* Rh3GaFeCu3O9 (No. 156): r²SCAN+U spin-spiral stabilization energy relative to the most stable collinear configuration 17.9 meV per magnetic atom, turn angle per unit length of the magnetic spiral 769 ° per nm, spin-spiral period length 2π/q 5 Å, angle away from parallel or antiparallel alignment for the spiral's nearest rotating spins 60 deg
* Mn-Fe-Al compound MnFeAl (No. 194): DFT (r2SCAN) spin-spiral stabilization energy relative to the most stable collinear configuration 0.0 meV per magnetic atom, turn angle per unit length of the magnetic spiral 0 ° per nm, angle away from parallel or antiparallel alignment for the spiral's nearest rotating spins 0.00 deg, fraction of the spin-twist energy cost canceled by competing exchange interactions 35 %
* NdMn2Si2 (neodymium manganese silicide) (No. 139): DFT (r2SCAN) spin-spiral stabilization energy relative to the most stable collinear configuration 0.0 meV per magnetic atom, turn angle per unit length of the magnetic spiral 0 ° per nm, angle away from parallel or antiparallel alignment for the spiral's nearest rotating spins 0.00 deg